First-principles data

compound & space group & method & remark & result & measured \\
\hline
Mn$_{3}$GaN & R$\bar{3}$m, no. 166 & DFT (PBE) & - & maximum magnetic moment on an individual atom 1.45 μ_B; J$_{s}$ 0.00 T; absolute spin polarisation at the Fermi level 0.0 %; FM stabilisation energy against the most favourable competing order -28 meV per magnetic atom & Mn3GaN (cubic, Pm-3m): ordered moment = 2.34 μB (for Mn, 4.2 K) \\
PaN$_{2}$ & Fm$\bar{3}$m, no. 225 & r2SCAN+rVV10 & the magnetic order is undecided & maximum magnetic moment on an individual atom 0.29 μ_B; J$_{s}$ 0.18 T; absolute spin polarisation at the Fermi level 9 %; FM stabilisation energy against the most favourable competing order 3 meV per magnetic atom & - \\
MnPbAs & P4/nmm, no. 129 & DFT (r2SCAN) & - & maximum magnetic moment on an individual atom 3.87 μ_B; J$_{s}$ 0.00 T; absolute spin polarisation at the Fermi level 0.0 %; FM stabilisation energy against the most favourable competing order -133.1 meV per magnetic atom & - \\
NbMoO2(PO4)2 & P4 & DFT (r2SCAN) & the magnetic order is undecided & maximum magnetic moment on an individual atom 0.41 μ_B; J$_{s}$ 0.07 T; FM stabilisation energy against the most favourable competing order 0.0 meV per magnetic atom & - \\
LiEuF$_{3}$ & Pnma, no. 62 & DFT (r2SCAN) & - & maximum magnetic moment on an individual atom 6.77 μ_B; J$_{s}$ 1.38 T; FM stabilisation energy against the most favourable competing order 1 meV per magnetic atom & - \\
Ba$_{4}$CuFe$_{3}$O$_{12}$ & Im$\bar{3}$m, no. 229 & r2SCAN+U & - & maximum magnetic moment on an individual atom 3.38 μ_B; J$_{s}$ 0.48 T; absolute spin polarisation at the Fermi level 27 %; FM stabilisation energy against the most favourable competing order 34 meV per magnetic atom & - \\
Sr$_{3}$Mg$_{3}$CuTl$_{2}$ & P$\bar{6}$2m, no. 189 & DFT (r2SCAN) & - & maximum magnetic moment on an individual atom 0.04 μ_B; J$_{s}$ 0.04 T; absolute spin polarisation at the Fermi level 12 % & - \\
Ba7Mn16P16 & C2/m & DFT (r2SCAN) & - & maximum magnetic moment on an individual atom 3.65 μ_B; J$_{s}$ 0.00 T; absolute spin polarisation at the Fermi level 0.0 % & - \\